| formula | space group | functional | remark | magnetic moment per formula unit [μB] |
|---|---|---|---|---|
| ZrNb3Mn4Si4 | P-62m | LDA | the magnetic order is undecided | 0.03 |
| Ac2TiGe2O9 | I222 | r2SCAN | - | 0.00 |
| Fe2RuCd3 | P4/mmm | PBEsol | another spin order may be lower | 5.71 |
| CoWCl5 | R3m | r2SCAN+U | - | 0.00 |
| LaAc3Al4O12 | Im-3m | HSE06 | - | 0.00 |
| Sc4CuTe2 | I4/mcm | PBE | - | 0.00 |
| SrB2O4 | C2 | r2SCAN+rVV10 | - | 0.00 |
| potassium hexafluorotantalate (KTaF6) | R-3 | r2SCAN | - | 0.00 |
| Ca6Nb34C39 | I4/m | r2SCAN | the magnetic order is undecided | 0.75 |
| Nb2VSe4 | C2/m | BEEF-vdW | not the ground state | 2.19 |
| Ba2TiVO6 | I4mm | r2SCAN+U | - | 0.00 |
| AlB2-type MgB2 | P6/mmm | PBEsol | - | 0.00 |
| Co5Ge2Si3 | P4/mmm | r2SCAN | another spin order may be lower | 4.17 |
| C14 Laves phase NbFe2 | P6_3/mmc | LDA | doubtful | 0.41 |
| Mn2InGa2 | Cmmm | r2SCAN | not the ground state | 7.36 |
| AcCuAs2 | P2_1/m | r2SCAN+rVV10 | - | 0.00 |
| Mg7Sc14Ti2Te28Se4 | Cm | r2SCAN+rVV10 | - | 0.00 |
| Mg3CdTe4 | P-43m | HSEsol | - | 0.00 |
| Ni8CrRh15O32 | Cm | r2SCAN+U | the magnetic order is undecided | 1.00 |
| K3CuZn2F9 | C2/m | r2SCAN+U | - | 0.00 |
| LuVBiO | Pmma | SCAN+rVV10 | - | 0.00 |
| CuFe2InSe4 | I-42m | r2SCAN | - | 0.00 |
| Cr4HfVC4 | C2/m | r2SCAN | another spin order may be lower | 5.02 |
| Cs3OBr | Pm-3m | r2SCAN | - | 0.00 |
| Sr2ReRhO6 | R-3 | r2SCAN+SOC | another spin order may be lower | 1.80 |
| Ta3Fe2 | I4/mmm | HSE06 | another spin order may be lower | 3.45 |
| YRh2Ge2 | I4/mmm | PBEsol | - | 0.00 |
| Eu3InO | Pm-3m | r2SCAN | - | 0.00 |
| Li2Hf3O7 | P2_1 | HSE06 | - | 0.00 |
| Sc6PuO12 | R-3 | r2SCAN | the magnetic order is undecided | 2.00 |
| Zr2Fe3Ni4 | C2/m | r2SCAN | - | 7.7 |
| C15 PuNi2 | - | WC | other calculations of this phase find no net moment | 5.08 |